crystal & symmetry & theory & result \\
\hline
KLi$_{2}$P & R$\bar{3}$m & r2SCAN+rVV10 & volume of the conventional unit cell (hexagonal axes, 12 atoms) 260.5 Å³ \\
Co$_{5}$Fe$_{3}$ & Cmmm & r²SCAN & volume of the conventional unit cell (Z = 2) 180.8 Å³ \\
cubic perovskite calcium titanate & - & SCAN & volume of the conventional unit cell (Z = 1) 56.85 Å³ \\
thorium disilicide (ThSi$_{2}$) & P6/mmm & r2SCANh & volume of the conventional unit cell 60.99 Å³; number of atoms in the cell 3 \\
vanadium phosphide (VP) & P6$_{3}$/mmc & MACE-MPA-0 (machine-learned potential) & volume of the conventional unit cell (Z = 4) 106.2 Å³ \\
Ba$_{4}$H$_{15}$KLi$_{2}$Ru$_{2}$ & P$\bar{3}$m1 & r²SCAN & volume of the conventional unit cell 311.5 Å³; number of formula units Z 1 \\
F$_{5}$Lu$_{3}$SSe & R3m & r2SCAN+rVV10 & volume of the conventional unit cell (hexagonal axes) 424.5 Å³; number of formula units Z 3 \\
Cd$_{2}$Cu$_{3}$MgY$_{3}$ & Amm2 & PET-MAD-S 1.6 (machine-learned potential) & volume of the conventional unit cell (18 atoms) 375.3 Å³ \\
InN$_{5}$Sc$_{3}$Y & R3m & GGA-PBE & volume of the conventional unit cell (hexagonal axes) 373.0 Å³; number of formula units Z 3 \\
BBrF$_{4}$Mg & P4$_{2}$/mmc & r²SCAN & volume of the conventional unit cell (14 atoms) 235.6 Å³ \\
PdSbTe & P2$_{1}$3 & r²SCAN & volume of the conventional unit cell 289.2 Å³; number of formula units Z 4 \\
AgAl$_{2}$Ru$_{2}$Ti & Cmmm & HSE & volume of the conventional unit cell 170.9 Å³; number of formula units Z 2 \\
Cd$_{4}$GaZn & P4/mmm & HSE12+SOC & volume of the conventional unit cell 123.0 Å³; number of atoms in the cell 6 \\
CuPt-ordered InGaSb2 & R3m & WC & volume of the conventional unit cell (hexagonal axes) 376.7 Å³; number of atoms in the cell 12 \\
Ga2Al2SbAs3 & Fmm2 & GGA-PBEsol & volume of the conventional unit cell 779.5 Å³; number of formula units Z 4 \\
PbS$_{2}$Sn & R$\bar{3}$m & GGA-PBE & volume of the conventional unit cell (hexagonal axes, Z = 3) 312.6 Å³ \\